DFT results

| compound | space group | theory | remark | ω_max [1/cm] |
|---|---|---|---|---|
| In₂GeTe | I4̄2d | r2SCAN+rVV10 | may be too low, without LO-TO splitting | 247 |
| Cd2OTe | I-42d | r2SCAN | may be too low, without LO-TO splitting | 424 |